[r2SCAN meta-GGA] PtMnPb2O6 [R-3]: density = 10.39 g/cm³, mean distance to the nearest neighbour = 2.064 Å, lattice constant a = 5.620 Å, lattice constant c = 13.32 Å, mean distance from the Mn site to its 6 nearest neighbours = 1.957 Å
[r2SCAN meta-GGA] Zn8La3 [Immm, No. 71]: volume = 22 Å³ per atom
[PET-OMat-S (machine-learned potential)] GaAu2 [P6_3/mmc, No. 194] (remark: without LO-TO splitting): highest zone-center phonon frequency = 148 cm⁻¹
[r2SCAN+U shifted to the HSE06 gap] MgZn6V12O24 [P1]: computed onset above band gap = 0.05 eV, efficiency of an ideal solar cell 0.5 μm thick by direct absorption = 27.6 %
[r2SCAN meta-GGA] (0001) Sn6Mn6Tb surface [P6/mmm, No. 191], terminated by a half layer of Sn, with Sn beneath: surface energy = 0.9 J/m²
[r2SCAN with HSE06 band edges] film of Hf2Pd on AlGaAs2(001) (remark: this method failed its lab check): electron barrier = 0.82 eV, hole barrier = 0.92 eV
[r2SCAN+rVV10] 1T-hafnium ditelluride, temperature: 300 K: lattice thermal conductivity (a) = 7.6 W/(m K), lattice thermal conductivity (b) = 7.6 W/(m K), lattice thermal conductivity (c) = 1.3 W/(m K)
[r2SCAN+rVV10] MoY2O6 [Ccce, No. 68]: computed band gap = 2.6 eV
[r2SCAN meta-GGA] AuTaHf2 [P4/mmm, No. 123]: absorption of a small sphere in water (400 to 700 nm) = 18 μm²/μm³, absorption of a small sphere in water (700 to 1350 nm) = 4.5 μm²/μm³
[r2SCAN+U] FeAs2O7 [C2, No. 5]: computed band gap = 0.0 eV
[r2SCAN meta-GGA] In2CaN2 [R-3m, No. 166]: sunlight absorbed by an opaque piece = 65 %, daylight through a 10 nm film = 44 %, width of hyperbolic range = 0.00 eV, mean interband ε2 from 800 to 2500 nm = 6.0
[HISS] BiAuPt6 [Fm-3m, No. 225]: lowest optical phonon at the zone centre (negative if imaginary) = 57.22 cm⁻¹